DFT results

| crystal | space group | system | method | remark | result |
|---|---|---|---|---|---|
| Hf₄Sc₃N₈ | C2/m, No. 12 | - | phonons alone in r2SCAN, at 300 K | - | mean free path of electrons at 300 K in r2SCAN 13.1 nm |
| MoSiP₃ | P-3m1, No. 164 | temperature: 300 | Boltzmann equation in r2SCAN+rVV10 | - | mean lattice thermal conductivity at 300 K by the Boltzmann equation in r2SCAN 51.19 W/(m K); lattice thermal conductivity in its worst direction at 300 K by the Boltzmann equation in r2SCAN 2.12 W/(m K); ratio of the lattice thermal conductivity in r2SCAN with dispersion forces at 300 K in the best direction to that in the worst 35.8; mean width of the phonons, as a share of their frequency, in r2SCAN with dispersion forces at 300 K 0.2 %; share of the lattice thermal conductivity that is tunnelling between modes at 300 K by the Boltzmann equation in r2SCAN 0.00 % |
| Ag₇PS₆ | P2₁3, No. 198 | native S interstitial (Sᵢ), in the growth that favours it most | r2SCAN with HSE06 band edges | further charges may be stable | formation energy with Fermi level in mid gap 1.05 eV |
| titanium monoxide | P1, No. 1 | - | HSE | - | sizes of the largest moments within atomic spheres (Ti) 1.02 μB |